DFT results

When substitutional gold on the indium site in a-InGaZnO (atomic ratio In:Ga:Zn:O = 14.3:14.3:14.3:57.1) is calculated with HSE06 (remark: this method missed its lab check; a learned potential made the glass; often inside a band), the spread (1σ) across sites of the vertical defect level above Ev for charge -1 to -2 is 0.41 eV.
We ran HSE06 on a Co_Ta center in a-O71.43Ta28.57 (remark: this method missed its lab check; a learned potential made the glass; only 3 of 6 sites gave a value) and found that its spread (1σ) across sites of the vertical defect level above Ev for charge -1 to 0 is 0.18 eV and its spread (1σ) across sites of the vertical defect level above Ev for charge -2 to -1 is 0.13 eV.
We ran HSE06 on interstitial F in amorphous Zr2Al2O7 (remark: this method missed its lab check; a learned potential made the glass) and found that its spread (1σ) across sites of the vertical defect level above Ev for charge 0 to -1 is 0.28 eV.
When a Ba_Ti center in a-O66.67Ti33.33 is calculated with HSE06 (remark: this method missed its lab check; a learned potential made the glass), the spread (1σ) across sites of the vertical defect level above Ev for charge -1 to -2 is 0.23 eV.
We ran HSE06 on Al on Ga's site in amorphous Ga2O3 (remark: this method missed its lab check; a learned potential made the glass; only 3 of 6 sites gave a value) and found that its spread (1σ) across sites of the vertical defect level above Ev for charge +1 to 0 is 0.40 eV.
When a Zn_Hf center in a-O66.67Hf33.33 is calculated with HSE06 (remark: this method missed its lab check; a learned potential made the glass), the spread (1σ) across sites of the vertical defect level above Ev for charge -1 to -2 is 0.28 eV.